Calculated properties

1. cubic aluminum arsenide (AlAs), under an applied pressure of 4.5 GPa: PBEsol mode-averaged Grüneisen parameter at T = 300 K 0.278, Cp (300 K) 43.46 J/(mol K), entropy at 298.15 K 54.50 J/(mol K) [experiment: AlAs (F-43m) at ambient pressure: Grüneisen parameter 0.66 (high-temperature value, thermal expansion), heat capacity 46 J/(mol K) (single crystal); AlAs (cubic, F-43m) at ambient pressure: standard entropy 60.2 J/(mol K) (298 K)]